With r²SCAN+rVV10, we obtain for Cu2B2SeS3 (C2) a volume of the conventional unit cell of 233.3 Å³ and a number of formula units Z of 2.
Calculations on rhombohedral Li2AuCl (#166) with r²SCAN yield a volume of the conventional unit cell (hexagonal axes, Z = 3) of 210.8 Å³.
With r²SCAN, we obtain for cubic Ti6AuSb (#200) a volume of the conventional unit cell (Z = 1) of 135.9 Å³.
Calculations on orthorhombic OsSe2 (osmium diselenide) (#58) with GGA-PBEsol yield a volume of the conventional unit cell of 109.6 Å³ and a number of formula units Z of 2.
Calculations on triclinic Fe2B2O5 (iron(II) pyroborate) (#2) with B3LYP yield a volume of the conventional unit cell of 187.7 Å³, a number of formula units Z of 2 and a volume per atom of 10.43 Å³.
Calculations on rhombohedral In8As5Sb3 (#160) with GGA-PBEsol yield a volume of the conventional unit cell (hexagonal axes) of 1467 Å³ and a number of formula units Z of 3.
Calculations on rhombohedral Na2LiAu3C6 (#155) with r²SCAN yield a volume of the conventional unit cell (hexagonal axes) of 692.7 Å³ and a number of atoms in the cell of 36.
Calculations on Hf27Zr26MoN54 (P-1) with r²SCAN yield a volume of the conventional unit cell (Z = 1) of 1274 Å³.
Calculations on trigonal Ge6Si5C (#156) with GFN1-xTB (tight binding) yield a volume of the conventional unit cell (Z = 1) of 254.1 Å³ and a volume per atom of 21.18 Å³.
Calculations on triclinic Ba4Fe3Ti(SO4)8 (#2) with r²SCAN+U yield a volume of the conventional unit cell of 662.9 Å³ and a number of atoms in the cell of 48.
With GGA-PBE, we obtain for tetragonal HfZr3Se8 (#111) a volume of the conventional unit cell of 289.5 Å³ and a number of formula units Z of 1.
With HSE, we obtain for hexagonal ScInS2 (#194) a volume of the conventional unit cell of 180.8 Å³ and a number of formula units Z of 2.